First-principles data

vdW-DF3-opt2 run on monoclinic NeAs4XeO6 (space group Cm) finished: total spin moment = 0.00 μB per formula unit
r2SCAN run on double perovskite RuLa2LiO6 finished: net magnetic moment = 0.00 μB/formula unit
r2SCAN run on monoclinic ZnLa2GeN4 (space group P2_1/m) finished: total magnetic moment per formula unit = 0.00 μB
r2SCAN+rVV10 run on hexagonal Sr3C14O3 (space group P-6) finished: total spin moment = 0.00 μB/formula unit